When ε-FeSi is calculated with r2SCAN, quasi-harmonic to first order, at constant pressure, with the electrons' part, if any, the heat capacity at constant pressure at 300 K by r2SCAN is 43.6 J/(mol K). Experiment gives it a heat capacity of 49.8 J/(mol K) (298 K).
We ran r2SCAN, quasi-harmonic to first order, at constant pressure, with the electrons' part, if any on rhombohedral Mn3Co3Ga2 (space group R3m, No. 160) and found that its heat capacity at constant pressure at 300 K by r2SCAN is 188.0 J/(mol K).
When trigonal Mg4V2O9 (space group P-3c1, No. 165) is calculated with r2SCAN, quasi-harmonic to first order, at constant pressure, with the electrons' part, if any, the heat capacity at constant pressure at 300 K by r2SCAN is 278 J/(mol K).
When LaLuAl4 (space group F-43m) is calculated with r2SCAN+rVV10, quasi-harmonic to first order, at constant pressure, with the electrons' part, if any, the heat capacity at constant pressure at 300 K by r2SCAN is 142.8 J/(mol K).